Calculated properties

Within HSE12s, LaCuSb2O7Cl (space group P4/mmm) (remark: another spin order may be lower) is found to have a net magnetic moment of 1.00 μB per formula unit.